DFT (r2SCAN) gives Au2 Ga2 Sc1 Zr1 [P-6m2, no. 187] a unit cell volume of 110.2 Å³, a number of formula units Z of 1 and a volume per atom of 18.37 Å³.

DFT (PBEsol) predicts that BaCuTeF [P4/nmm] has a unit cell volume of 176.3 Å³, a number of atoms in the cell of 8 and a volume per atom of 22.03 Å³.